{"formula": "Hf4PtS6Se4", "sg": "P3m1", "xc": "BEEF-vdW", "cell volume V (15 atoms) [Å³]": 375.0}
{"formula": "Sc3NiGa3Ge2", "sg": "P-62m", "xc": "DFT-PBEsol", "cell volume (Z = 1) [Å³]": 147.7}
{"formula": "Sr3ZrHfTiO9", "sg": "Amm2", "xc": "DFT (LDA)", "volume of the unit cell [Å³]": 388.3, "number of atoms in the cell": 30, "volume per atom [Å³]": 12.94}
{"formula": "V2S3Se", "sg": "Pm", "xc": "r²SCAN+D3(BJ)", "cell volume (6 atoms) [Å³]": 108.5}
{"formula": "SrLa2Cu2ZnTe3Se3", "sg": "Cm", "xc": "r²SCAN+rVV10", "unit cell volume (24 atoms) [Å³]": 689.3}
{"formula": "ZnSe", "sg": "P4/nmm", "xc": "r²SCAN+rVV10", "cell volume V [Å³]": 89.46, "number of formula units Z": 2}
{"formula": "ScRh2Pt", "sg": "P4/mmm", "xc": "DFT (LDA)", "volume of the conventional unit cell [Å³]": 57.99, "number of atoms in the cell": 4}
{"formula": "K4H2ClBr", "sg": "P2/m", "xc": "PET-OMat-S (machine-learned potential)", "unit-cell volume [Å³]": 235.7, "number of formula units Z": 1}
{"formula": "Lu3Ta2O9(OH)", "sg": "P21/c", "xc": "r²SCANh", "unit-cell volume (64 atoms) [Å³]": 750.1}
{"formula": "Ga6AlAsSb6", "sg": "Imm2", "xc": "GAM", "unit cell volume [Å³]": 850.5, "number of formula units Z": 2, "volume per atom [Å³]": 30.37}
{"formula": "YScZn2", "sg": "P4/mmm", "xc": "r²SCAN+D3(BJ)", "volume of the conventional unit cell (4 atoms) [Å³]": 80.27}
{"formula": "EuCuSBr", "sg": "P4/nmm", "xc": "SevenNet-l3i5 (machine-learned potential)", "volume of the unit cell (Z = 2) [Å³]": 179.0, "volume per atom [Å³]": 22.37}